Computed values

PuAgCd (P6̄m2, no. 187) / r2SCAN / mean Bader atomic volume of plutonium: 22.6 Å^3 / mean Bader atomic volume of silver: 22.3 Å^3 / mean Bader atomic volume of cadmium: 22.2 Å^3
La₃Cu₂Ag (P3̄m1, no. 164) / r2SCAN / mean Bader atomic volume of lanthanum: 24.4 Å^3 / mean Bader atomic volume of copper: 25.4 Å^3 / mean Bader atomic volume of silver: 29.0 Å^3
CrV₂Te₃Se (Cm, no. 8) / r2SCAN / mean Bader atomic volume of chromium: 12.2 Å^3 / mean Bader atomic volume of vanadium: 12.1 Å^3 / mean Bader atomic volume of tellurium: 33.5 Å^3 / mean Bader atomic volume of selenium: 27.6 Å^3
CaCuGa₆ (P4/mmm, no. 123) / r2SCAN / mean Bader atomic volume of calcium: 14.7 Å^3 / mean Bader atomic volume of copper: 14.9 Å^3 / mean Bader atomic volume of gallium: 19.4 Å^3
Mg₂IrSb (P6₃/mmc, no. 194) / r2SCAN / mean Bader atomic volume of magnesium: 6.4 Å^3 / mean Bader atomic volume of iridium: 35.9 Å^3 / mean Bader atomic volume of antimony: 27.4 Å^3
Ca₂CoC₄ (Ibam, no. 72) / r2SCAN / mean Bader atomic volume of calcium: 12.7 Å^3 / mean Bader atomic volume of cobalt: 12.6 Å^3 / mean Bader atomic volume of carbon: 14.7 Å^3
Ag₂Sn₃Se₆ (C2/m, no. 12) / r2SCAN / mean Bader atomic volume of silver: 19.2 Å^3 / mean Bader atomic volume of tin: 19.0 Å^3 / mean Bader atomic volume of selenium: 28.8 Å^3
selenate jarosite KFe₃(SeO₄)₂(OH)₆ / r2SCAN+U / mean Bader atomic volume of potassium: 17.7 Å^3 / mean Bader atomic volume of iron: 7.6 Å^3 / mean Bader atomic volume of hydrogen: 1.9 Å^3 / mean Bader atomic volume of selenium: 8.3 Å^3 / mean Bader atomic volume of oxygen: 15.0 Å^3
AcTcO₄F₂ (P1, no. 1) / r2SCAN / mean Bader atomic volume of actinium: 21.9 Å^3 / mean Bader atomic volume of technetium: 11.3 Å^3 / mean Bader atomic volume of oxygen: 17.6 Å^3 / mean Bader atomic volume of fluorine: 17.0 Å^3
Sr₂Ga₂Sn₃ (C2/m, no. 12) / r2SCAN / mean Bader atomic volume of strontium: 20.5 Å^3 / mean Bader atomic volume of gallium: 23.1 Å^3 / mean Bader atomic volume of tin: 34.4 Å^3
Sb₂OSe₂ (C2/m, no. 12) / r2SCAN+rVV10 / mean Bader atomic volume of antimony: 22.2 Å^3 / mean Bader atomic volume of oxygen: 13.9 Å^3 / mean Bader atomic volume of selenium: 30.6 Å^3
Rh₂InSi (Pmmn, no. 59) / r2SCAN / mean Bader atomic volume of rhodium: 18.8 Å^3 / mean Bader atomic volume of indium: 18.4 Å^3 / mean Bader atomic volume of silicon: 9.8 Å^3
Cr4Rh5Ir4 (I4/m) / r2SCAN / mean Bader atomic volume of chromium: 9.6 Å^3 / mean Bader atomic volume of rhodium: 14.8 Å^3 / mean Bader atomic volume of iridium: 16.3 Å^3
K₃Na₃PuI₈ (R3̄m, no. 166) / r2SCAN+U / mean Bader atomic volume of potassium: 23.2 Å^3 / mean Bader atomic volume of sodium: 10.8 Å^3 / mean Bader atomic volume of plutonium: 26.6 Å^3 / mean Bader atomic volume of iodine: 59.2 Å^3
MgZrAs₂ (R3̄m, no. 166) / r2SCAN / mean Bader atomic volume of magnesium: 6.2 Å^3 / mean Bader atomic volume of zirconium: 14.2 Å^3 / mean Bader atomic volume of arsenic: 31.5 Å^3
Ti2MoZn (Fm-3m) / r2SCAN / mean Bader atomic volume of titanium: 10.9 Å^3 / mean Bader atomic volume of molybdenum: 23.1 Å^3 / mean Bader atomic volume of zinc: 17.1 Å^3
Ni₃Cu₁₃ (Amm2, no. 38) / r2SCAN / mean Bader atomic volume of nickel: 11.3 Å^3 / mean Bader atomic volume of copper: 11.2 Å^3
CeCuGeH (P-3m1) / r2SCAN / mean Bader atomic volume of cerium: 20.0 Å^3 / mean Bader atomic volume of copper: 15.2 Å^3 / mean Bader atomic volume of germanium: 22.1 Å^3 / mean Bader atomic volume of hydrogen: 5.8 Å^3
BiGa₂BO₆ (C2/c, no. 15) / r2SCAN / mean Bader atomic volume of bismuth: 16.9 Å^3 / mean Bader atomic volume of gallium: 9.2 Å^3 / mean Bader atomic volume of boron: 1.1 Å^3 / mean Bader atomic volume of oxygen: 14.0 Å^3
K₂TlPuCl₆ (P2₁/c, no. 14) / r2SCAN+U / mean Bader atomic volume of potassium: 22.5 Å^3 / mean Bader atomic volume of thallium: 32.9 Å^3 / mean Bader atomic volume of plutonium: 20.4 Å^3 / mean Bader atomic volume of chlorine: 36.7 Å^3
Ag₂InGeS₄ (I4̄, no. 82) / r2SCAN / mean Bader atomic volume of silver: 22.7 Å^3 / mean Bader atomic volume of indium: 19.5 Å^3 / mean Bader atomic volume of germanium: 17.2 Å^3 / mean Bader atomic volume of sulfur: 27.5 Å^3
CsNd(SeO₃)₂ (C2/c, no. 15) / r2SCAN / mean Bader atomic volume of cesium: 33.8 Å^3 / mean Bader atomic volume of neodymium: 16.6 Å^3 / mean Bader atomic volume of selenium: 15.8 Å^3 / mean Bader atomic volume of oxygen: 16.3 Å^3
C₁₀H₃₂CoN₆O₁₆S₂ (P1̄, no. 2) / r2SCAN+U+rVV10 / mean Bader atomic volume of nitrogen: 15.6 Å^3 / mean Bader atomic volume of hydrogen: 3.1 Å^3 / mean Bader atomic volume of cobalt: 9.3 Å^3 / mean Bader atomic volume of carbon: 8.6 Å^3 / mean Bader atomic volume of oxygen: 17.2 Å^3 / mean Bader atomic volume of sulfur: 3.6 Å^3
Sc₃Rh₂Si₄ (C2/m, no. 12) / r2SCAN / mean Bader atomic volume of scandium: 11.0 Å^3 / mean Bader atomic volume of rhodium: 20.7 Å^3 / mean Bader atomic volume of silicon: 18.3 Å^3
W2RhPt5 (Amm2) / r2SCAN / mean Bader atomic volume of tungsten: 12.7 Å^3 / mean Bader atomic volume of rhodium: 14.3 Å^3 / mean Bader atomic volume of platinum: 16.2 Å^3
Ba₂FeSnO₆ (Fm3̄m, no. 225) / r2SCAN+U / mean Bader atomic volume of barium: 20.8 Å^3 / mean Bader atomic volume of iron: 7.1 Å^3 / mean Bader atomic volume of tin: 9.7 Å^3 / mean Bader atomic volume of oxygen: 12.5 Å^3
TiPH (P6̄m2, no. 187) / r2SCAN / mean Bader atomic volume of titanium: 8.7 Å^3 / mean Bader atomic volume of phosphorus: 18.5 Å^3 / mean Bader atomic volume of hydrogen: 4.8 Å^3
Rb2Te3 (Immm) / r2SCAN+rVV10 / mean Bader atomic volume of rubidium: 29.6 Å^3 / mean Bader atomic volume of tellurium: 45.3 Å^3
BaAgAuSb₂ (I4̄m2, no. 119) / r2SCAN+rVV10 / mean Bader atomic volume of barium: 27.8 Å^3 / mean Bader atomic volume of silver: 22.1 Å^3 / mean Bader atomic volume of gold: 26.7 Å^3 / mean Bader atomic volume of antimony: 29.1 Å^3
CuCoGeS4 (Imma) / r2SCAN / mean Bader atomic volume of copper: 13.6 Å^3 / mean Bader atomic volume of cobalt: 9.3 Å^3 / mean Bader atomic volume of germanium: 10.7 Å^3 / mean Bader atomic volume of sulfur: 20.2 Å^3
La4CNCl2 (P2/m) / r2SCAN / mean Bader atomic volume of lanthanum: 23.2 Å^3 / mean Bader atomic volume of carbon: 18.9 Å^3 / mean Bader atomic volume of nitrogen: 15.9 Å^3 / mean Bader atomic volume of chlorine: 27.4 Å^3
LaSc2Pd2 (I4/mmm) / r2SCAN / mean Bader atomic volume of lanthanum: 25.8 Å^3 / mean Bader atomic volume of scandium: 13.0 Å^3 / mean Bader atomic volume of palladium: 32.1 Å^3